Task: estimate the DFT-r2SCAN result for NaLiGa₂Se₄ in I-4.
Answer: cell volume V (16 atoms) 403.1 Å³ and volume per atom 25.19 Å³

Task: estimate the PET-OMat-S (machine-learned potential) result for LuPtP in P-6m2.
Answer: cell volume V (3 atoms) 54.90 Å³

Task: estimate the PET-OMat-S (machine-learned potential) result for W₃Ta₅ in Cmm2.
Answer: unit-cell volume 278.2 Å³ and number of formula units Z 2

Q: What does PET-OMAD-S+D3(BJ) (machine-learned potential) give for C₇H₉NO₂S in P1?
A: The volume of the unit cell (40 atoms) is 367.9 Å³.

Task: estimate the DFT-r2SCAN result for ScFe₄Be₈ in I4/mmm.
Answer: cell volume V (26 atoms) 257.9 Å³ and volume per atom 9.920 Å³

Q: What does MACE-MPA-0+D3(BJ) (machine-learned potential) give for LaBiO2Te in I4mm?
A: The volume of the conventional unit cell is 208.9 Å³ and the number of atoms in the cell is 10.

Q: What does DFT-HSE06 give for Ba₂Au₄SiGeS₄Se₄ in P2?
A: The unit cell volume is 430.6 Å³ and the number of formula units Z is 1.

Q: What does DFT-HSE06 give for lutetium tantalate (LuTaO₄) in P2/c?
A: The unit-cell volume (12 atoms) is 148.3 Å³ and the volume per atom is 12.36 Å³.

Task: estimate the r2SCAN+D3(BJ) result for ordered CdSe₀.₇₅Te₀.₂₅ in Pmm2.
Answer: unit cell volume 238.7 Å³ and number of atoms in the cell 8

Task: estimate the r2SCAN+D3(BJ) result for C₆H₄F₄Br₂P₂ in P-1.
Answer: cell volume V (18 atoms) 280.0 Å³

Q: What does DFT-r2SCAN give for MnCo₂Ir in Pmmm?
A: The unit cell volume is 148.3 Å³ and the number of formula units Z is 3.

Task: estimate the r2SCAN+U result for PuO(PO4) in Pnma.
Answer: cell volume V (Z = 4) 406.0 Å³

Q: What does DFT-PBEsol give for Na₃CuH₄O₄ in Cm?
A: The cell volume V is 246.4 Å³ and the number of formula units Z is 2.

Task: estimate the PET-MAD-S 1.6 (machine-learned potential) result for MgO in P42/mnm.
Answer: unit cell volume (Z = 4) 98.91 Å³

Task: estimate the PET-OMat-S (machine-learned potential) result for Al₇P₄As₂Sb in R3m.
Answer: unit-cell volume (hexagonal axes) 956.2 Å³ and number of formula units Z 3

Q: What does DFT-r2SCAN give for ordered Cs₀.₇₅Na₀.₂₅Ge in Cmcm?
A: The unit cell volume (32 atoms) is 1156 Å³.